DFT results

## rhombohedral MgPbS2 in #166, substitutional aluminum on the lead site, 1 out of 16
r²SCAN results
unit-cell parameter a: 3.899 Å
c: 19.87 Å
average distance from the dopant site to its 6 nearest neighbors: 2.529 Å
atomic volume change ΔΩ/Ω0: -1.087 %